Computed values

[r2SCAN+U] orthorhombic HfMn2O8W (#65): vibrational entropy at 50 K = 16 J/(mol K), vibrational entropy at 100 K = 54 J/(mol K), vibrational entropy at 200 K = 144 J/(mol K), vibrational entropy at 298 K = 223 J/(mol K), vibrational entropy at 600 K = 401 J/(mol K), vibrational entropy at 1000 K = 546 J/(mol K)
[r2SCAN+U] triclinic CrMnO3 (#2): vibrational entropy at 50 K = 2.0 J/(mol K), vibrational entropy at 100 K = 11.5 J/(mol K), vibrational entropy at 200 K = 43.5 J/(mol K), vibrational entropy at 298 K = 75.5 J/(mol K), vibrational entropy at 600 K = 149.0 J/(mol K), vibrational entropy at 1000 K = 209.5 J/(mol K)
[r2SCAN] cubic AgCr4InS8 (#216): vibrational entropy at 50 K = 28 J/(mol K), vibrational entropy at 100 K = 98 J/(mol K), vibrational entropy at 200 K = 248 J/(mol K), vibrational entropy at 298 K = 364 J/(mol K), vibrational entropy at 600 K = 592 J/(mol K), vibrational entropy at 1000 K = 767 J/(mol K)
[r2SCAN] Sr2CuO2Cl2 (I4/mmm): vibrational entropy at 50 K = 14.7 J/(mol K), vibrational entropy at 100 K = 59.5 J/(mol K), vibrational entropy at 200 K = 142.1 J/(mol K), vibrational entropy at 298 K = 202.3 J/(mol K), vibrational entropy at 600 K = 317.1 J/(mol K), vibrational entropy at 1000 K = 404.6 J/(mol K)